LiNd3O8SrTi (Cm) by G0W0 from r²SCAN (remark: 4f levels left out) => lowest direct QP gap from one-shot GW starting from r2SCAN 5.23 eV, direct QP gap minus fundamental QP gap (G_0W_0 from r2SCAN) 0.02 eV